Q: What does DFT (PBE) give for chalcopyrite-type LiPN2?
A: The volume of the conventional unit cell is 152.2 Å³, the number of atoms in the cell is 16 and the volume per atom is 9.516 Å³.

Task: estimate the PET-OMat-S (machine-learned potential) result for In4B4N4AsP3 in P3m1, no. 156.
Answer: cell volume (16 atoms) 230.3 Å³ and volume per atom 14.40 Å³